Computed values

According to r²SCAN, TaRe3C2 (P-6m2) has a unit cell volume of 72.18 Å³, a number of atoms in the cell of 6 and a volume per atom of 12.03 Å³. According to GGA-PBEsol, PbSnFeLiO₆ (R3) has a unit cell volume (hexagonal axes) of 344.1 Å³ and a number of formula units Z of 3. According to DFT-LDA, ZnPtSr₂ (P4/mmm) has a unit cell volume of 98.51 Å³ and a number of formula units Z of 1. At the PET-OMat-S (machine-learned potential) level, TeCr₃O₈ (Pm) shows a unit cell volume (Z = 1) of 142.1 Å³. At the r²SCAN level, ScNaSSe (R3m) shows a unit cell volume (hexagonal axes) of 257.7 Å³, a number of formula units Z of 3 and a volume per atom of 21.48 Å³. According to CHGNet 0.3.0 (machine-learned potential), MgHF (Pmn21) has a unit cell volume of 66.92 Å³ and a number of formula units Z of 2. According to DFT-LDA, PtIrNi (P3̄m1) has a unit cell volume (Z = 2) of 78.30 Å³. According to r²SCAN, β-Zn2P2O7 (C2/m) has a unit cell volume (Z = 2) of 236.5 Å³. According to HSE, BeO (Fm3̄m) has a unit cell volume (8 atoms) of 46.99 Å³. According to r2SCAN+U, VUO₅ (Pbcm) has a unit cell volume (Z = 4) of 369.3 Å³ and a volume per atom of 13.19 Å³. At the GGA-PBEsol level, Co₆WTa (P6̄m2) shows a unit cell volume (Z = 1) of 90.62 Å³ and a volume per atom of 11.33 Å³. At the r2SCAN+rVV10 level, BC8N (P3m1) shows a unit cell volume (Z = 1) of 87.10 Å³. According to r²SCAN, BaCaZn (I4mm) has a unit cell volume (6 atoms) of 217.6 Å³. At the r2SCAN+rVV10 level, MoNbS₂Se₂ (P6̄m2) shows a unit cell volume of 120.5 Å³, a number of formula units Z of 1 and a volume per atom of 20.09 Å³. According to HSE, alpha-SrSiO₃ has a unit cell volume (60 atoms) of 898.2 Å³. According to PET-MAD-S 1.6 (machine-learned potential), SnCu₂MgTe₄ (I4̄) has a unit cell volume (16 atoms) of 480.1 Å³. According to PET-OMat-S (machine-learned potential), Sr3SSe2 (Immm) has a unit cell volume (12 atoms) of 361.7 Å³ and a volume per atom of 30.14 Å³. At the r²SCAN level, CsLaOTe (R3m) shows a unit cell volume (hexagonal axes, 12 atoms) of 363.5 Å³. According to r2SCAN+rVV10, Hg4SiSe6 (Cc) has a unit cell volume (44 atoms) of 1157 Å³ and a volume per atom of 26.29 Å³. According to r²SCAN, Nb2NiPt9 (P4/mmm) has a unit cell volume (Z = 1) of 183.1 Å³. At the GGA-PBEsol level, Ga₃Pt₂FeU₃ (P6̄) (remark: doubtful) shows a unit cell volume of 158.6 Å³ and a number of formula units Z of 1. At the r2SCAN+U level, ScNiO₃ (C2/m) shows a unit cell volume (Z = 4) of 234.6 Å³. At the r2SCAN+U level, VMn₂O₄ (C2/c) shows a unit cell volume (Z = 4) of 312.8 Å³ and a volume per atom of 11.17 Å³. According to r2SCAN+rVV10, WNb₂Ba₄O₁₂ (R3m) has a unit cell volume (hexagonal axes) of 804.8 Å³ and a number of atoms in the cell of 57. According to GGA-PBEsol, MoTi (Pm3̄m) has a unit cell volume (2 atoms) of 30.59 Å³. At the r2SCAN+rVV10 level, AuGaO2 (R-3m) shows a unit cell volume (hexagonal axes) of 142.7 Å³ and a number of atoms in the cell of 12. At the r²SCAN level, Mn2FePt4Ni4 (Immm) shows a unit cell volume of 290.2 Å³ and a number of atoms in the cell of 22. At the r²SCAN level, In₂Zn₄Ca₃ (C2/m) shows a unit cell volume of 413.8 Å³ and a number of atoms in the cell of 18. According to PET-OMATPES (a learned potential that was trained on r2SCAN), at its own relaxed structure and not DFT's, CsCl-type IrY has a unit cell volume of 39.94 Å³, a number of formula units Z of 1 and a volume per atom of 19.97 Å³. According to GGA-PBE, Sr2Ni2Si3 (Cmcm) has a unit cell volume of 534.0 Å³ and a number of formula units Z of 4. According to r²SCAN, Co₂MoNb₂Ta (Fmm2) has a unit cell volume (Z = 4) of 359.0 Å³. At the GGA-PBEsol level, C40 NbSi2 (P6422) shows a unit cell volume (9 atoms) of 129.5 Å³.